Computed values

tetragonal PtRuSc2 (P4/mmm, #123)
functional: r2SCAN meta-GGA
ε2^inter(0.5 eV): 67
ε2^inter(0.75 eV): 65
ε2^inter(1 eV): 49
ε2^inter(1.25 eV): 33
ε2^inter(1.5 eV): 26
ε2^inter(2 eV): 15

BaAg2SnGe (I4mm)
functional: r2SCAN meta-GGA
ε2^inter(3 eV): 9.8
ε2^inter(5 eV): 6.8

hexagonal V3ScB8 (P6/mmm, #191)
functional: r2SCAN meta-GGA
ε2^inter(0.5 eV): 54
ε2^inter(0.75 eV): 55
ε2^inter(1 eV): 37
ε2^inter(1.25 eV): 35
ε2^inter(1.5 eV): 26
ε2^inter(2 eV): 20

tetragonal AlAg15Mg4 (P4/mmm, #123)
functional: r2SCAN meta-GGA
ε2^inter(0.5 eV): 41
ε2^inter(0.75 eV): 14
ε2^inter(1 eV): 5.2
ε2^inter(1.25 eV): 3.1
ε2^inter(1.5 eV): 1.7
ε2^inter(2 eV): 0.91